First-principles data

c-N4Zr3, copper interstitial (Cu_i)
functional: a hydrogen-like model (on r2SCAN's band mass)
remark: a hydrogen-like estimate
depth of the donor charge transition level from the CBM: 0.00 eV
min(E_T − E_V, E_C − E_T) for the deepest defect level: 0.00 eV

BeCdSe2 (space group I-42d), electron carriers
functional: r2SCAN + spin-orbit coupling
300 K Seebeck coefficient when doped to 1e+18 carriers per cubic centimeter: -281 μV/K
300 K Seebeck coefficient when doped to 1e+19 carriers per cubic centimeter: -112 μV/K
300 K Seebeck coefficient when doped to 1e+20 carriers per cubic centimeter: -30 μV/K